r2SCAN predicts that the interface between Ir3Al and alumina (remark: a learned potential made the glass; this method failed a lab check: effective work function on HfO₂) has an effective work function of the metal on the dielectric of 4.51 eV.